formula, symmetry, theory, "acoustic phonons' share of the electrons' resistance, to the nearest 5% [%]", momentum relaxation time of electrons [fs], "electron mobility from full matrix elements, along the best axis [cm²/(V s)]", "size of the Seebeck coefficient with 10¹⁸ electrons per cm³, by that model [μV/K]", electrons' density-of-states mass on HSE06's bands [mₑ], "weighted electron mobility, the mobility times the density-of-states mass to the power 3/2 [cm²/(V s)]"
AgNaCl4, P21/c, "PBEsol, with HSE06's band energies", 5, 8, 15, 530, 1.57, 21